| Crystal | Space group | Case | Method | Electron mass in HSE06, in the lightest direction [mₑ] | Electron mass in HSE06, in the heaviest direction [mₑ] | Assured density-of-states mass of the electrons in HSE06 [mₑ] | Complexity factor of the electrons in HSE06 | Assured complexity factor of the electrons in HSE06 | Least vertical distance from the electrons' band to the next, near its edge, in HSE06 [eV] |
|---|---|---|---|---|---|---|---|---|---|
| As1 Rh1 S1 | P2_13 | carriers: electrons | HSE | 1.61 | 1.61 | 2.19 | 7 | 3.7 | 0.00 |